DFT results

At the r2SCAN+U level, NaCe2Br6 (sodium cerium bromide) in P-31m, no. 162 shows a shortest Ce–Br bond length of 3.00 Å and a shortest Na–Br bond length of 3.04 Å.
According to hybrid DFT (HSE06), antisite Sb on the In sublattice (Sb_In) in InSbS3 in Pnma, no. 62 (remark: further charges may be stable) has a (+2/0) defect level above the top of the valence band of 0.93 eV and a (+2/0) defect level below the bottom of the conduction band of 1.22 eV.
According to DFT (r2SCAN), ScMgRh2 intermetallic in Fm-3m, no. 225 has a rigidity modulus of 65.5 GPa, an E-modulus of 170 GPa, a Poisson's ratio of 0.30, a crystallographic density Dx of 7.32 g cm⁻³, an inverse volume compressibility of 141 GPa and a universal elastic anisotropy index of 0.00.
At the DFT (r2SCAN) level, Mg7Pd2Zn intermetallic in P3m1, no. 156 shows an imaginary part of the interband dielectric function at 3 eV of 5.7 and an imaginary part of the interband dielectric function at 5 eV of 2.0.
At the DFT-PBEsol level, a neutral Mg monovacancy (V_Mg) (site 3 of 3) in Ca6Mg5Al intermetallic in C2/m, no. 12 (24-atom cell) shows a density of states N(E) averaged over approximately EF ± 0.4 eV of 0.776 states/eV per atom.
At the DFT (r2SCAN) level, Si3As4 in P-43m, no. 215 shows an average volume per atom of 21.6 Å³/atom.
At the r2SCAN+U+rVV10 level, NiNpCl6 (nickel neptunium chloride) in P-31m, no. 162 shows a principal EFG component Vzz at the Ni site of -0.22 ×10²¹ V/m², an EFG asymmetry parameter η at the Ni site of 0.06, a magnitude of CQ(Ni) of 0.864 MHz, a maximum nickel nuclear quadrupole resonance (NQR) frequency of 0.432 MHz, a principal EFG component Vzz at the Cl site of -8.50 ×10²¹ V/m² and an EFG asymmetry parameter η at the Cl site of 0.73.
At the r2SCAN+rVV10 level, Sc2SnSe4 (scandium tin selenide) in R-3m, no. 166 shows a total magnetic moment per atom of 0.00 μB/atom.